* monoclinic ordered CuInTe1.5S0.5 (C2), p-type carriers: HSE06 + spin-orbit coupling (S²σ/τ)_max at T = 300 K 5.5 ×10¹⁰ W/(m K² s), (S²σ/τ)_max at T = 600 K 20 ×10¹⁰ W/(m K² s), (S²σ/τ)_max at T = 900 K 39 ×10¹⁰ W/(m K² s)
* orthorhombic CoNi5Pt6 (Immm): r2SCAN modulus of the Co atomic spin moment with SO coupling 2.22 Bohr magnetons, modulus of the Ni atomic spin moment with SO coupling 0.96 Bohr magnetons, modulus of the Pt atomic spin moment with SO coupling 0.38 Bohr magnetons, total spin magnetic moment with spin-orbit coupling 8.80 μB per formula unit
* cubic Fr2AgGaF6 (Fm-3m): HSE03 average electron effective mass 0.43 m0
* hexagonal Y3MgAlS7 (P63): r2SCAN shifted to the HSE06 gap index of refraction at 589 nm for light polarized perpendicular to the c-axis 2.54, c-axis refractive index at 589 nm 2.55
* orthorhombic calcium orthogermanate (Imma): r2SCAN+rVV10 bulk modulus B_0 129 GPa
* orthorhombic CrGeON (Pmc21): r2SCAN shifted to the HSE06 gap refractive index n (λ → ∞) 2.83, high-frequency dielectric constant ε_∞ 8.03, refractive index at a wavelength of 589 nm 2.82, long-wavelength refractive-index anisotropy 0.980, birefringence value (Δn) at λ = 589 nm 0.958, lowest photon energy with direct absorption coefficient α_dir ≥ 1 μm⁻¹ 1.73 eV
* BiScO3/PbTiO3 on PbTiO3(001): a dielectric-dependent hybrid + spin-orbit coupling barrier height for holes going from the first layer to the second layer -0.007 eV, calculated bandgap of the first layer 3.612 eV, calculated bandgap of the second layer 2.467 eV
* monoclinic KAuCdS2 (P2/c): PBEsol calculated smallest valence-to-conduction band gap at the same k-point 2.380 eV